First-principles data

NiCo2Ba6Ge3 (Cm)
functional: GGA-PBEsol
average distance between Ni and its 3 nearest neighbours: 2.468 Å
average distance between Co and its 3 nearest neighbours: 2.426 Å